barium zinc silicide BaZnSi [P6̄m2]
functional: r2SCAN
unit cell volume (Z = 1): 80.16 Å³

mercury zinc telluride HgZn₃Te₄ [Pmm2]
functional: vdW-DF3-opt1
volume of the unit cell: 238.3 Å³
number of formula units Z: 1

Ag₄AsF [R3̄m]
functional: PET-MAD-S 1.6 (machine-learned potential)
volume of the unit cell (hexagonal axes): 311.7 Å³
number of atoms in the cell: 18
volume per atom: 17.32 Å³

intermetallic MgAg₂Zn [Fm3̄m]
functional: r2SCAN
unit-cell volume: 264.5 Å³
number of formula units Z: 4

BiSn₂SbSe₆ [R3]
functional: r²SCAN+rVV10
cell volume V (hexagonal axes): 866.6 Å³
number of atoms in the cell: 30
volume per atom: 28.89 Å³

AlPN₂ [P4̄m2]
functional: PBE+D3(BJ)
cell volume V: 86.78 Å³
number of atoms in the cell: 8

Sc2RhGa [P4/mmm]
functional: r2SCAN
unit-cell volume: 70.64 Å³
number of formula units Z: 1
volume per atom: 17.66 Å³

TlNi3ScHf3Te8 [Pm]
functional: r2SCAN
cell volume: 506.1 Å³
number of formula units Z: 1

lead tungsten oxide Pb₃WO₆ [C2/c]
functional: r²SCAN+rVV10
unit cell volume: 1309 Å³
number of formula units Z: 8

Pd₃Se₃SCl₂ [Cm]
functional: r²SCAN+rVV10
unit cell volume (Z = 2): 382.1 Å³

triclinic CuWO4 [P-1]
functional: r2SCAN
unit cell volume: 133.6 Å³
number of atoms in the cell: 12
volume per atom: 11.13 Å³

intermetallic PtGa [C2]
functional: PET-OMat-S (machine-learned potential)
unit cell volume (Z = 2): 69.81 Å³

Ruddlesden-Popper Ni₂K₃F₇
functional: r²SCAN+U
volume of the unit cell: 338.9 Å³
number of formula units Z: 2

Zn₇MgSSe₇ [P3m1]
functional: PET-OMAD-S (machine-learned potential)
unit cell volume: 358.5 Å³
number of atoms in the cell: 16

intermetallic Nb₅Rh [P2/m]
functional: HSE06
conventional cell volume (Z = 1): 101.8 Å³

intermetallic Ca₂Pd₃Pt₃Al₄ [Cmmm]
functional: SevenNet-0 (machine-learned potential)
volume of the conventional unit cell (Z = 2): 432.6 Å³
volume per atom: 18.03 Å³